DFT results

When intermetallic NbW8 (#139) is calculated with DFT-r2SCAN, the net moment is 0.00 μB/formula unit.
We ran r²SCAN+U on lutetium manganese oxide (Lu2Mn13O16) (#12) and found that its net moment is 5.00 μB/formula unit.
We ran DFT-r2SCAN on intermetallic EuCo2Al9 (#191) and found that its net moment is 6.97 μB/formula unit.
When intermetallic CrRh (#12) is calculated with DFT-r2SCAN, the net moment is 0.00 μB/formula unit.